DFT results

r2SCAN+SOC predicts that Na2TlBiI4Br2 in P1 has a unit cell volume (10 atoms) of 395.9 Å³ and a volume per atom of 39.59 Å³. GGA-PBEsol predicts that EuMn2P2 in P-3m1 has a conventional cell volume of 81.62 Å³ and a number of atoms in the cell of 5. HSE predicts that MgZrRu4 in F-43m, no. 216 has a unit cell volume of 377.5 Å³, a number of atoms in the cell of 24 and a volume per atom of 15.73 Å³. GGA-PBEsol predicts that CaGeP2 in P3m1 has a volume of the unit cell of 102.6 Å³ and a number of formula units Z of 1. LDA gives In2GaP3 in Imm2 a unit cell volume of 276.7 Å³ and a number of formula units Z of 2. r2SCAN+D3(BJ)-ATM predicts that Cu5Ga in Cmmm has a unit cell volume of 141.4 Å³, a number of atoms in the cell of 12 and a volume per atom of 11.79 Å³. MACE-MPA-0 (machine-learned potential) predicts that Ag3Rh3Ir6Al4 in Cm, no. 8 has a unit cell volume of 473.6 Å³ and a number of formula units Z of 2. GGA-PBEsol predicts that Sc2CO in P-6m2, no. 187 has a volume of the unit cell of 55.05 Å³ and a number of formula units Z of 1. r²SCAN predicts that W5Ge3 in I4/mcm, no. 140 has a cell volume V of 483.5 Å³ and a number of formula units Z of 4. r²SCAN predicts that Cr8Pt in I4/mmm, no. 139 has a unit cell volume (18 atoms) of 214.0 Å³. GFN1-xTB (tight binding) predicts that BAs in P63/mmc, no. 194 has a conventional cell volume of 68.37 Å³, a number of atoms in the cell of 4 and a volume per atom of 17.09 Å³. PET-OMat-S (machine-learned potential) predicts that TiAl4 in Immm, no. 71 has a cell volume of 163.3 Å³, a number of formula units Z of 2 and a volume per atom of 16.33 Å³. r2SCAN+U gives Ca2CeYO5 in Cmcm, no. 63 a volume of the conventional unit cell (Z = 4) of 524.9 Å³. GGA-PBEsol gives TiSnSe4 in P2221, no. 17 a cell volume of 338.1 Å³ and a number of atoms in the cell of 12. r²SCAN predicts that V12Ni in R-3m, no. 166 has a cell volume V (hexagonal axes) of 524.9 Å³, a number of atoms in the cell of 39 and a volume per atom of 13.46 Å³. SevenNet-0 (machine-learned potential) gives CoCu2Al3 in P4/mmm, no. 123 (remark: doubtful: it relaxed to a cell whose proportions differ from the given one's by over 8%) a conventional cell volume (Z = 1) of 77.09 Å³. r²SCAN predicts that Al2S3 in I-42d, no. 122 has a cell volume V (40 atoms) of 1908 Å³. r²SCAN gives YNiAl2 in Pnma, no. 62 a conventional cell volume of 564.5 Å³ and a number of atoms in the cell of 32. optB88-vdW gives AsS2 in C2, no. 5 a unit cell volume (Z = 8) of 557.2 Å³. r²SCAN predicts that TaVSn2 in Imm2, no. 44 has a volume of the conventional unit cell (Z = 6) of 516.5 Å³. rev-vdW-DF2 gives O1-NiO2 in P-3m1 a unit cell volume of 29.53 Å³, a number of formula units Z of 1 and a volume per atom of 9.843 Å³. r2SCAN+rVV10 predicts that Sc2SiTe5 in P4/mmm has a unit cell volume (8 atoms) of 219.8 Å³. r²SCAN predicts that Ti3AlB4 in P-6m2, no. 187 has a unit cell volume of 85.52 Å³ and a number of formula units Z of 1. r2SCAN+U gives Ni2FeSbO6 in Pna21, no. 33 a conventional cell volume (40 atoms) of 438.8 Å³. LDA gives InAl4P2As3 in I-4m2, no. 119 a conventional cell volume (20 atoms) of 446.0 Å³. r²SCAN gives SrLa2SnO6 in R3 a unit-cell volume (hexagonal axes, 30 atoms) of 474.2 Å³. GGA-PBEsol predicts that Ca2BN2H in R-3m, no. 166 has a volume of the conventional unit cell (hexagonal axes, Z = 3) of 273.9 Å³ and a volume per atom of 15.22 Å³. r²SCAN gives Mg3SSe2 in P3m1, no. 156 a volume of the unit cell of 149.6 Å³ and a number of atoms in the cell of 6. GGA-PBE gives MgTiCu2 in P4/mmm a cell volume V (4 atoms) of 60.75 Å³ and a volume per atom of 15.19 Å³. r²SCAN predicts that rock-salt AlN has a unit cell volume (8 atoms) of 65.83 Å³. r²SCAN gives Ba2NiGe in R3m, no. 160 a conventional cell volume (hexagonal axes) of 436.2 Å³, a number of formula units Z of 3 and a volume per atom of 36.35 Å³. PET-OMat-S (machine-learned potential) gives Na2TaNbO6 in P4/mmm, no. 123 a conventional cell volume of 127.4 Å³ and a number of atoms in the cell of 10.